Q: What does Stillinger-Weber (force field) give for Hg5ZnS2Te4 (space group P3m1)?
A: The conventional cell volume is 355.6 Å³, the number of atoms in the cell is 12 and the volume per atom is 29.63 Å³.

Q: What does SCAN give for orthorhombic α-copper(I) thiocyanate?
A: The conventional cell volume is 510.7 Å³ and the number of formula units Z is 8.

Task: estimate the r²SCAN result for WPt (space group Pmma).
Answer: conventional cell volume (4 atoms) 61.00 Å³

Task: estimate the GGA-PBEsol result for Hf2MoSi6 (space group C222).
Answer: conventional cell volume 267.0 Å³ and number of formula units Z 2

Q: What does r²SCAN give for Mo2CoB2 (space group P4/mbm)?
A: The conventional cell volume (10 atoms) is 103.1 Å³.

Task: estimate the HSE result for CsCaBiBr6 (space group P312).
Answer: conventional cell volume (Z = 1) 395.8 Å³ and volume per atom 43.98 Å³

Task: estimate the r²SCAN+rVV10 result for MgSc2O (space group R-3m).
Answer: conventional cell volume (hexagonal axes) 205.4 Å³ and number of formula units Z 3

Q: What does r²SCAN give for Ti2PtGe2 (space group P4/mbm)?
A: The conventional cell volume (Z = 2) is 157.1 Å³ and the volume per atom is 15.71 Å³.

Task: estimate the r²SCAN result for NaBeAs (space group P6_3/mmc).
Answer: conventional cell volume (6 atoms) 112.0 Å³

Task: estimate the r²SCAN result for Hf6AuSb2 (space group P-62m).
Answer: conventional cell volume (Z = 1) 192.9 Å³ and volume per atom 21.43 Å³

Task: estimate the r²SCAN+rVV10 result for CO (space group Pnma).
Answer: conventional cell volume 151.7 Å³ and number of formula units Z 4

Q: What does r²SCAN give for PbLaLiSeTe2 (space group Cmcm)?
A: The conventional cell volume is 728.6 Å³, the number of atoms in the cell is 24 and the volume per atom is 30.36 Å³.

Q: What does r²SCAN+U give for Ra2VO4 (space group I4/mmm)?
A: The conventional cell volume is 227.8 Å³ and the number of formula units Z is 2.

Q: What does HSE give for UPtGa (space group P-62m)?
A: The conventional cell volume is 178.3 Å³ and the number of formula units Z is 3.

Task: estimate the PET-MAD-S 1.6 (machine-learned potential) result for ordered Cd0.5Hg0.5S0.5Se0.5 (space group P3m1).
Answer: conventional cell volume 110.1 Å³, number of atoms in the cell 4 and volume per atom 27.52 Å³

Task: estimate the optPBE-vdW result for dipotassium diselenide (space group P6_3/mmc).
Answer: conventional cell volume (8 atoms) 276.4 Å³

Q: What does MACE-MPA-0 (machine-learned potential) give for MgIn2Se2Te2 (space group C2)?
A: The conventional cell volume (14 atoms) is 467.7 Å³ and the volume per atom is 33.40 Å³.

Q: What does r²SCAN give for Ba2Zr5O9 (space group P4/mmm)?
A: The conventional cell volume (Z = 1) is 236.5 Å³.

Task: estimate the HSE06+D3 result for GaTeSiAs (space group P3m1).
Answer: conventional cell volume (4 atoms) 106.6 Å³

Q: What does rev-vdW-DF2 give for SnGeS3 (space group P2_1/c)?
A: The conventional cell volume is 487.1 Å³ and the number of formula units Z is 4.

Q: What does HISS give for Zr2ZnIn (space group Pmmm)?
A: The conventional cell volume (Z = 1) is 80.68 Å³.

Task: estimate the PET-OMat-S (machine-learned potential) result for dhcp gold.
Answer: conventional cell volume (4 atoms) 71.84 Å³

Q: What does r²SCAN give for high-temperature LaIr2Si2?
A: The conventional cell volume (10 atoms) is 176.0 Å³ and the volume per atom is 17.60 Å³.

Q: What does GGA-PBE give for Si2GeSb4 (space group P2_1/m)?
A: The conventional cell volume is 469.8 Å³ and the number of formula units Z is 2.